Simulation summary

## Zn₆RuNi₅ (Cmmm, #65), 99Ru Mössbauer parameters
r²SCAN results
isomer shift against Ru metal (Ru): -0.52 mm/s
quadrupole coupling (Ru): 0.03 mm/s